Calculated properties

formula	symmetry	theory	density [g/cc]	atomization energy per atom [eV/atom]
tetragonal BaCrI4	I4/mcm	GGA-PBE	4.54	2.87